Simulation summary

* orthorhombic V$_2$NbCN$_2$ [Imm2]: DFT-PBEsol Θ$_D$ (elastic) 752.3 K
* cubic Ba$_2$NdFeO$_6$ [Fm$\bar{3}$m]: r2SCAN+U (remark: 4f moments left out) largest atom-resolved magnetic moment 2.77 μB, J$_s$ 0.00 T, E(lowest non-FM order) − E(FM) -8 meV per magnetic atom